{"compound": "barium iodate (Ba(IO3)2)", "space_group": "P-3, #147", "method": "r²SCAN", "magnetic moment [μB/formula unit]": 0.00}
{"compound": "Ca5Ga2Si (calcium gallium silicide)", "space_group": "I4/mcm, #140", "method": "r²SCAN", "total spin moment [μB/formula unit]": 0.81}
{"compound": "Fe2GaCrO6", "space_group": "Cm", "method": "r²SCAN+U", "net moment [μB/formula unit]": 0.00}
{"compound": "Na3FeSn3S8 (sodium iron tin sulfide)", "space_group": "R-3m, #166", "method": "r²SCAN", "total magnetic moment [μB per formula unit]": 0.00}
{"compound": "tetragonal Sr2CoOsO6", "method": "HSE06", "remark": "other calculations of this phase find no net moment", "net moment per formula unit [μB]": 5.0}
{"compound": "Te2O3F2", "space_group": "P-1", "method": "r²SCAN+rVV10", "net magnetic moment [μB per formula unit]": 0.00}
{"compound": "Sc-Ni-In compound ScNi9In2", "space_group": "R-3m, #166", "method": "r²SCAN", "magnetic moment [μB/formula unit]": 3.07}
{"compound": "Ta-Cr-Ga compound TaCr4Ga", "space_group": "F-43m, #216", "method": "r²SCAN", "magnetic moment [μB per formula unit]": 0.00}
{"compound": "Lu3Cu4Si4", "space_group": "Immm", "method": "r²SCAN", "total spin moment per formula unit [μB]": 0.00}
{"compound": "Ba2LuCrO6", "space_group": "Fm-3m", "method": "r²SCAN+U", "total spin moment [μB per formula unit]": 1.0}
{"compound": "molybdenum(III) fluoride (MoF3)", "space_group": "R-3, #148", "method": "r²SCAN+U", "magnetic moment per formula unit [μB]": 0.00}
{"compound": "ThRh3C (thorium rhodium carbide)", "space_group": "Pm-3m, #221", "method": "r²SCAN", "magnetic moment [μB per formula unit]": 0.00}